Simulation summary

Within LDA, K3In2I5 [C2/m] is found to have a unit cell volume of 787.3 Å³, a number of formula units Z of 2 and a volume per atom of 39.37 Å³.
Within r2SCAN, Ba3In2Ge2 [Immm] is found to have a unit cell volume (14 atoms) of 485.1 Å³.
Within PET-OMat-S (machine-learned potential), Hf4Zr2AlGa [Pmm2] is found to have a unit cell volume (8 atoms) of 167.6 Å³.
Within HSE06+D3, C12H4N2O2 [P-1] is found to have a unit cell volume of 456.8 Å³ and a number of formula units Z of 2.
Within optB88-vdW, anti-NiAs-type NbN is found to have a unit cell volume (Z = 2) of 43.86 Å³ and a volume per atom of 10.97 Å³.
Within r2SCAN+rVV10, BaTl8 [I4/mmm] is found to have a unit cell volume (18 atoms) of 563.9 Å³.
Within HSE06, Cs3AuBr2 [I4/mmm] is found to have a unit cell volume (12 atoms) of 602.2 Å³ and a volume per atom of 50.18 Å³.
Within PBE, SnSiGe2 [P-4m2] is found to have a unit cell volume of 102.8 Å³, a number of formula units Z of 1 and a volume per atom of 25.70 Å³.
Within MACE-MPA-0 (machine-learned potential), Pt4Co4Ga [I4/mmm] is found to have a unit cell volume (Z = 2) of 244.5 Å³.
Within r2SCAN, NaBe2AsH2 [P21/m] is found to have a unit cell volume of 164.3 Å³ and a number of formula units Z of 2.
fcc Cu was studied in r2SCAN, where its unit cell volume equals 45.95 Å³ and its number of atoms in the cell equals 4.
Within vdW-DF2, Fr3RbCu4 [Pmmm] is found to have a unit cell volume (Z = 1) of 361.3 Å³.
Within PET-OMAD-S (machine-learned potential), w-BN [P63mc] is found to have a unit cell volume of 23.50 Å³ and a number of formula units Z of 2.
rock-salt ZnO was studied in PBE, where its unit cell volume equals 81.65 Å³ and its number of formula units Z equals 4.
Within PBEsol, Sc4Si3Ge [Cm] is found to have a unit cell volume of 285.8 Å³ and a number of formula units Z of 2.
Within r2SCAN, BaLaAl [Imm2] is found to have a unit cell volume of 480.8 Å³ and a number of formula units Z of 4.
Within r2SCAN, Cu2ZnSnTe3Se [Cm] is found to have a unit cell volume (16 atoms) of 435.0 Å³ and a volume per atom of 27.19 Å³.
Within r2SCAN, Hf2NbFe [P4/mmm] is found to have a unit cell volume (4 atoms) of 71.48 Å³.
Within r2SCAN, Ag12Sn2BiPb [I4/mmm] is found to have a unit cell volume (Z = 2) of 624.8 Å³.
Within r2SCAN, BeB4C2N2 [Pnma] is found to have a unit cell volume of 290.5 Å³ and a number of atoms in the cell of 36.
RuCuAl2 [P63mc] was studied in LAK, where its unit cell volume (8 atoms) equals 117.9 Å³.
Within rigid-ion Morse (force field), TiO2(B) [C2/m] (remark: doubtful: it relaxed to a cell whose proportions differ from the given one's by over 8%) is found to have a unit cell volume of 294.0 Å³, a number of atoms in the cell of 24 and a volume per atom of 12.25 Å³.
Within MACE-MPA-0 (machine-learned potential), Ta3CN2 [P-6m2] is found to have a unit cell volume of 132.1 Å³ and a number of formula units Z of 2.
CsPbI2Br [Pnma] was studied in PBE+D3, where its unit cell volume equals 897.2 Å³ and its number of formula units Z equals 4.
Within PET-OMat-S (machine-learned potential), HgS [P6_3mc] is found to have a unit cell volume of 431.7 Å³ and a number of atoms in the cell of 16.
PtPdGeSi [Pmn2_1] was studied in PBEsol, where its unit cell volume equals 122.8 Å³ and its number of atoms in the cell equals 8.
Sc7Ni2S2 [Imm2] was studied in r2SCAN, where its unit cell volume (22 atoms) equals 411.4 Å³.
Ba3Sr3Pb2S2 [P-4m2] was studied in PBEsol, where its unit cell volume equals 391.7 Å³ and its number of formula units Z equals 1.
Within HSE06, CuAgAl2S3Te [Cm] is found to have a unit cell volume of 349.9 Å³, a number of atoms in the cell of 16 and a volume per atom of 21.87 Å³.
GeSi2N4 [Cc] was studied in PBEsol, where its unit cell volume equals 287.1 Å³, its number of formula units Z equals 4 and its volume per atom equals 10.25 Å³.
Within r2SCAN, Mg2Ni3O8 [C2/m] is found to have a unit cell volume of 250.5 Å³, a number of formula units Z of 2 and a volume per atom of 9.636 Å³.
PdIn2I8 [C2/m] was studied in r2SCAN+rVV10, where its unit cell volume (Z = 2) equals 912.6 Å³.